Calculated properties

r2SCAN gives Ag6Au5Ga intermetallic [Immm, No. 71] an ε2 at 3 eV excluding the intraband (Drude) term of 4.6 and an ε2 at 5 eV excluding the intraband (Drude) term of 4.3.

r2SCAN predicts that MoPd6Pt2 intermetallic [C2/m, No. 12] has an ε2 at 0.5 eV excluding the intraband (Drude) term of 133, an ε2 at 0.75 eV excluding the intraband (Drude) term of 97, an ε2 at 1 eV excluding the intraband (Drude) term of 80, an ε2 at 1.25 eV excluding the intraband (Drude) term of 68, an ε2 at 1.5 eV excluding the intraband (Drude) term of 60 and an ε2 at 2 eV excluding the intraband (Drude) term of 37.

r2SCAN predicts that CuGaAl4 intermetallic [C2/m, No. 12] has an ε2 at 0.5 eV excluding the intraband (Drude) term of 152, an ε2 at 0.75 eV excluding the intraband (Drude) term of 82, an ε2 at 1 eV excluding the intraband (Drude) term of 73, an ε2 at 1.25 eV excluding the intraband (Drude) term of 47, an ε2 at 1.5 eV excluding the intraband (Drude) term of 35 and an ε2 at 2 eV excluding the intraband (Drude) term of 29.

r2SCAN gives IrAgIn4 intermetallic [I4/mcm, No. 140] an ε2 at 3 eV excluding the intraband (Drude) term of 16 and an ε2 at 5 eV excluding the intraband (Drude) term of 5.9.

r2SCAN predicts that YMg2Ru intermetallic [Cmcm, No. 63] has an ε2 at 3 eV excluding the intraband (Drude) term of 13 and an ε2 at 5 eV excluding the intraband (Drude) term of 4.7.

r2SCAN predicts that NiCu4Au2 intermetallic [I4/mmm, No. 139] has an ε2 at 3 eV excluding the intraband (Drude) term of 7.8 and an ε2 at 5 eV excluding the intraband (Drude) term of 4.9.

r2SCAN gives Sc5Zr3 [Cmmm] an ε2 at 3 eV excluding the intraband (Drude) term of 11 and an ε2 at 5 eV excluding the intraband (Drude) term of 4.9.

r2SCAN gives the scandium palladium antimonide ScPd2Sb [I4/mmm, No. 139] an ε2 at 3 eV excluding the intraband (Drude) term of 11 and an ε2 at 5 eV excluding the intraband (Drude) term of 9.7.

r2SCAN predicts that La4ZnIn3 intermetallic [P4/mmm, No. 123] has an ε2 at 3 eV excluding the intraband (Drude) term of 10 and an ε2 at 5 eV excluding the intraband (Drude) term of 5.9.

r2SCAN gives CaYGa4 intermetallic [I-4m2, No. 119] an ε2 at 3 eV excluding the intraband (Drude) term of 13 and an ε2 at 5 eV excluding the intraband (Drude) term of 8.7.

r2SCAN predicts that Ti8Mo2Os [C2/m] has an ε2 at 0.5 eV excluding the intraband (Drude) term of 100, an ε2 at 0.75 eV excluding the intraband (Drude) term of 62, an ε2 at 1 eV excluding the intraband (Drude) term of 43, an ε2 at 1.25 eV excluding the intraband (Drude) term of 36, an ε2 at 1.5 eV excluding the intraband (Drude) term of 30 and an ε2 at 2 eV excluding the intraband (Drude) term of 21.

r2SCAN gives the strontium lanthanum platinum phosphide SrLaPt2P2 [P6_3/mmc, No. 194] an ε2 at 3 eV excluding the intraband (Drude) term of 8.6 and an ε2 at 5 eV excluding the intraband (Drude) term of 6.5.

r2SCAN predicts that LaInSn6 intermetallic [P4/mmm, No. 123] has an ε2 at 3 eV excluding the intraband (Drude) term of 15 and an ε2 at 5 eV excluding the intraband (Drude) term of 3.6.

r2SCAN gives PrNi3In6 intermetallic [Pmmn, No. 59] an ε2 at 3 eV excluding the intraband (Drude) term of 17 and an ε2 at 5 eV excluding the intraband (Drude) term of 7.8.

r2SCAN gives Tm4B3C4 [P-1] an ε2 at 0.5 eV excluding the intraband (Drude) term of 14, an ε2 at 0.75 eV excluding the intraband (Drude) term of 9.0, an ε2 at 1 eV excluding the intraband (Drude) term of 7.0, an ε2 at 1.25 eV excluding the intraband (Drude) term of 6.3, an ε2 at 1.5 eV excluding the intraband (Drude) term of 6.9 and an ε2 at 2 eV excluding the intraband (Drude) term of 7.8.

r2SCAN gives the palladium gold oxide Pd3AuO6 [Cmmm, No. 65] an ε2 at 0.5 eV excluding the intraband (Drude) term of 9.4, an ε2 at 0.75 eV excluding the intraband (Drude) term of 12, an ε2 at 1 eV excluding the intraband (Drude) term of 14, an ε2 at 1.25 eV excluding the intraband (Drude) term of 21, an ε2 at 1.5 eV excluding the intraband (Drude) term of 13 and an ε2 at 2 eV excluding the intraband (Drude) term of 13.